RbBa3SbO6 (R-3c, No. 167) by r²SCAN → electron mass (in the ab plane) 0.46 m_e, electron mass (along c) 0.41 m_e
Mo3Te2Se7Br10 (P-1, No. 2) by r²SCAN+rVV10 → electron mass (at 10° from [01−1]) 3.3 m_e, electron mass (at 4° from [011]) 3.8 m_e, electron mass (at 4° from the normal to the bc plane) 8.2 m_e
Np(P2S6)2 (I4_1/a, No. 88) by r²SCAN → electron mass (along c) 27 m_e
K2PS5 (P-1, No. 2) by r²SCAN+rVV10 → electron mass (at 4° from a) 0.98 m_e, electron mass (at 13° from [01−1]) 15 m_e, electron mass (at 11° from [011]) 18 m_e